tetragonal Mg5Pt6Tl (#129), (0 0 1) facet / r2SCAN meta-GGA / r2SCAN molecular adsorption energy of H2S: -0.11 eV